| Crystal | Space group | Case | Functional | Remark | Result |
|---|---|---|---|---|---|
| tetragonal Ba₂HFI₂ | No. 115 | - | PBEsol | - | static relative permittivity 9.7 |
| orthorhombic V₆FeRu₅ | No. 71 | - | r2SCAN | - | saturation magnetization 0.066 T; spin polarization P at the Fermi energy 50 % |
| fcc NpH₂ | - | - | r2SCAN | - | CIE L* 68; CIELAB a* 2; CIELAB b* 4; C* 5 |
| tetragonal MgHgSn₂As₄ | No. 82 | - | GW (G0W0@HSE06) | - | calculated band gap Eg 0.56 eV |
| Y4AlTe3 | Cmmm | - | r2SCAN+rVV10 | - | per-atom electron population of the occupied Te(5p) states 4.5; EF-referenced center of mass of the occupied Te 5p partial DOS -4.19 eV |
| orthorhombic Ca₂Rh₃Al₉ | No. 63 | - | r2SCAN | - | real part of the relative permittivity at 633 nm 7.6; imaginary part of the relative permittivity at 633 nm 11 |
| Pm-3n Mo₃Ge(100) deposited on I4/mmm Ba₂ZrS₄(001) | - | - | r2SCAN+rVV10 | this method failed a lab check: work of separation | ideal work of separation 1.71 J/m² |
| cubic Sr₄MnSn₃O₁₂ | No. 229 | - | r2SCAN+U | - | max. atomic-sphere spin moment ms 2.65 μB |
| RhPdPt14 | Amm2 | - | r2SCAN | - | Rh-4d N(EF) per eV per Rh atom 1.75; Pd-4d N(EF) per eV per Pd atom 1.22; Pt-5d N(EF) per eV per Pt atom 1.45 |
| tetragonal MgHg₂MnTe₄ | No. 115 | - | EV93 | not the ground state | magnetic moment per atom 0.62 μB/atom |
| monoclinic PdSO₃ | No. 11 | electrons in the conduction band | HSE06 with spin–orbit coupling | - | thermoelectric power at 600 K and a carrier density of 1e+18 cm⁻³ -607 μV/K; thermoelectric power at 600 K and a carrier density of 1e+19 cm⁻³ -409 μV/K; thermoelectric power at 600 K and a carrier density of 1e+20 cm⁻³ -213 μV/K; thermoelectric power at 600 K and a carrier density of 1e+21 cm⁻³ -62 μV/K |
| hexagonal FeNiP | No. 189 | (11-21) face, top layer 2 P, then 2 Fe and, on the other side, top layer NiP, then Fe | r2SCAN | - | γ_avg 1.29 J/m²; mean direction-averaged surface stress (tensile positive) 2.5 N/m |
| tetragonal FeZn₂ | No. 141 | - | r2SCAN | - | shear modulus G 42.4 GPa; tensile modulus 114 GPa; transverse contraction ratio 0.35; density ρ 7.96 g/cc; inverse volume compressibility 124 GPa; elastic anisotropy (universal index) 5.1 |
| Sc2SiO4(CO3) | P-1 | electrons | r2SCAN with spin–orbit coupling | - | thermoelectric power at 300 K and a carrier density of 1e+18 cm⁻³ -721 μV/K; thermoelectric power at 300 K and a carrier density of 1e+19 cm⁻³ -523 μV/K; thermoelectric power at 300 K and a carrier density of 1e+20 cm⁻³ -325 μV/K; thermoelectric power at 300 K and a carrier density of 1e+21 cm⁻³ -132 μV/K |
| trigonal Ti₇SnO | No. 156 | partner: Al(111) | r2SCAN+rVV10 | - | DFT (r2SCAN+rVV10) work of adhesion to the aluminum (111) surface 2.88 J/m² |
| tetragonal NiIrZn₂ | No. 123 | - | r2SCAN | - | shear modulus G 83.9 GPa; tensile modulus 221 GPa; transverse contraction ratio 0.32; density ρ 12.5 g/cc; inverse volume compressibility 201 GPa; elastic anisotropy (universal index) 1.6 |
| Li2Mg3VMo6N12 | P-31m | - | r2SCAN | - | density ρ 6.50 g/cc; decomposition energy (negative if stable) 2 meV atom⁻¹; cohesive energy 5.35 eV atom⁻¹; total density of states (TDOS) at EF 0.05 per eV per atom |
| tetragonal CrPd₁₄Ge | No. 123 | - | r2SCAN with spin–orbit coupling | - | spin contribution to the magnetization 0.16 T |
| orthorhombic CsScO₂ | No. 61 | temperature: 300 | Boltzmann equation in r2SCAN+rVV10 | - | average phonon linewidth-to-frequency ratio at 300 K from the Boltzmann transport equation with r2SCAN 16.20 % |
| monoclinic Ag₂CdSiSe₂S₂ | No. 5 | - | TASK | - | calculated band gap Eg 2.00 eV |
| triclinic La₆Pt₅Cu | No. 2 | - | r2SCAN | - | atomic volume 25.0 Å³ per atom |
| tetragonal Cs₂Ca₂PAs | No. 119 | - | HSE06 | - | formation enthalpy -0.91 eV atom⁻¹ |
| monoclinic Cu₂CdSnSe₂S₂ | No. 5 | electrons in the conduction band | HSE06 with spin–orbit coupling | - | largest ratio of power factor to scattering time at 300 K 1.3 ×10¹⁰ W/(m K² s); largest ratio of power factor to scattering time at 600 K 3.6 ×10¹⁰ W/(m K² s); largest ratio of power factor to scattering time at 900 K 7.5 ×10¹⁰ W/(m K² s) |
| double perovskite Ba₂TmNbO₆ | - | Tm antisite on the Ba site | r2SCAN with HSE06 band edges | further charges may be stable | number of unpaired electrons outside 4f shells in charge state +1 0.00; number of unpaired electrons outside 4f shells in charge state 0 1 |